Calculated properties

When W<sub>5</sub>V<sub>4</sub>Ta<sub>2</sub> [P-1] is calculated with r2SCAN, the average Ta Bader charge is 0.23 e, the average V Bader charge is 0.58 e and the average W Bader charge is -0.55 e.
When OsPtRbO<sub>6</sub> [Imma] is calculated with r2SCAN, the average Rb Bader charge is 0.91 e, the average Pt Bader charge is 1.80 e, the average Os Bader charge is 2.73 e and the average O Bader charge is -0.91 e.